Simulation summary

At the r²SCAN level, YCu2Si [P6_3/mmc] shows a density of states within about 0.2 eV of the Fermi level of 0.482 states/eV per atom.